{"formula": "triclinic C₁₄H₂₆MgO₂₀S₂", "sg": "No. 2", "xc": "r2SCAN+rVV10", "quadrupole coupling size (S) [MHz]": 3.61, "highest NQR line (S) [MHz]": 1.94}
{"formula": "cubic ScAs(100)/cubic Ge(100) interface", "xc": "r2SCAN+rVV10 with HSE06 band edges", "remark": "this method failed a lab check: a barrier's change between two metals on one substrate", "electron barrier [eV]": 0.80, "hole barrier [eV]": -0.13}
{"formula": "rhombohedral Bi₃Pt₂", "sg": "No. 167", "xc": "r2SCAN+rVV10", "absorption of a small sphere in water (400 to 700 nm) [μm²/μm³]": 14, "absorption of a small sphere in water (700 to 1350 nm) [μm²/μm³]": 3.5}
{"formula": "Sc3RuGe3", "sg": "C2/m", "xc": "r2SCAN", "colour CIELAB (L*)": 72, "colour CIELAB (a*)": -2, "colour CIELAB (b*)": -2, "colour CIELAB (C*)": 2}
{"formula": "BaSn2Sb2", "sg": "I4/mmm", "xc": "r2SCAN+rVV10", "mean interband ε2 from 800 to 2500 nm": 21}
{"formula": "Al2O3", "sg": "Pbcn", "case": "C on O's site, site 8d at 0.15 0.39 0.4, in the growth that favours it most", "xc": "r2SCAN with HSE06 band edges", "formation energy with Fermi level at valence band top (charge +4) [eV]": -5.58, "formation energy with Fermi level at valence band top (charge +3) [eV]": -3.15, "formation energy with Fermi level at valence band top (charge +1) [eV]": 1.70, "formation energy with Fermi level at valence band top (charge 0) [eV]": 5.17, "formation energy with Fermi level at valence band top (charge -1) [eV]": 8.61, "formation energy with Fermi level at valence band top (charge -2) [eV]": 13.90}
{"formula": "rhombohedral Ba₂SrB₂O₆", "sg": "No. 166", "xc": "r2SCAN shifted to the HSE06 gap", "onset of direct absorption at 1 per μm [eV]": 6.12, "calculated onset above band gap [eV]": 0.90, "onset of direct absorption at 10 per μm [eV]": 6.94, "direct absorption at 589 nm [per μm]": 0.00, "efficiency of an ideal solar cell 0.5 μm thick by direct absorption [%]": 0.0}
{"formula": "Cs2B6H6", "sg": "Fm-3m", "xc": "r2SCAN", "field gradient's asymmetry (H)": 0.00, "quadrupole coupling size (H) [MHz]": 0.134, "highest NQR line (H) [MHz]": 0.101}
{"formula": "YZrRhIr", "sg": "P4mm", "xc": "r2SCAN", "electrons per atom (filled shells, Ir 5d)": 8.1, "band centre from the Fermi level (filled shells, Ir 5d) [eV]": -3.20}
{"formula": "monoclinic PtPd₂Te₄", "sg": "No. 12", "xc": "r2SCAN", "mean Bader charge (Pd) [e]": -0.11, "mean Bader charge (Pt) [e]": -0.41, "mean Bader charge (Te) [e]": 0.16}
{"formula": "triclinic C₇H₇N₅O₂S", "sg": "No. 2", "xc": "HSE06", "calculated least direct gap [eV]": 4.85, "calculated band gap with spin-orbit coupling [eV]": 4.78}
{"formula": "monoclinic FeZnLiNa₃O₆", "sg": "No. 5", "xc": "r2SCAN+U", "energy above hull [meV/atom]": 51, "density [g/cm³]": 4.00}
{"formula": "tetragonal Ca₂Ba₂P₂O", "sg": "No. 139", "xc": "r2SCAN+SOC", "remark": "The undoped crystal's own electrons and holes change the coefficient by 10 μV/K or more up to 10¹⁸ per cm³ at 900 K, and the second set's often at heavier doping and lower temperature too. Those values hang on the gap, and on giving electrons and holes the same relaxation time. r2SCAN usually makes a gap too narrow. HSE06 gives these bands a gap of 1.09 eV", "undoped Seebeck coefficient (a, 600 K) [μV/K]": -146, "undoped Seebeck coefficient (a, 900 K) [μV/K]": -147, "undoped Seebeck coefficient (c, 600 K) [μV/K]": -136}
{"formula": "orthorhombic CoFeP", "sg": "No. 62", "xc": "r2SCAN", "nearest neighbours (Co–P) [Å]": 2.13, "nearest neighbours (Fe–P) [Å]": 2.25}
{"formula": "Ag2CdGeTeSe3", "sg": "Cm", "xc": "r2SCAN+rVV10", "electron effective mass [m_e]": 0.07}
{"formula": "Bi4FeS7", "sg": "C2/m", "xc": "r2SCAN", "elastic constant (C44) [GPa]": 9.5, "elastic constant (C55) [GPa]": 23.8, "elastic constant (C66) [GPa]": 39.9, "elastic constant (C15) [GPa]": -2.6, "elastic constant (C25) [GPa]": 1.7, "elastic constant (C35) [GPa]": 1.9}